First-principles data

According to spin-polarised G₀W₀@r2SCAN (with r2SCAN+U's spin-orbit coupling added), FeSbO4 (Cmmm) (start: r²SCAN) has a band gap by G0W0 from r2SCAN with spin-orbit coupling of 3.02 eV, a splitting of the conduction edge between the spins by G0W0 from r2SCAN with spin-orbit coupling of 0.00 eV and a margin from the conduction edge up to the lowest empty d level by G0W0 from r2SCAN with spin-orbit coupling of 0.00 eV.

According to spin-polarised G₀W₀@r2SCAN (with r2SCAN+U's spin-orbit coupling added), ZnFe2Te4 (I-4) (start: r²SCAN) has a band gap by G0W0 from r2SCAN with spin-orbit coupling of 0.83 eV, a splitting of the conduction edge between the spins by G0W0 from r2SCAN with spin-orbit coupling of 0.00 eV and a margin from the conduction edge up to the lowest empty d level by G0W0 from r2SCAN with spin-orbit coupling of 0.00 eV.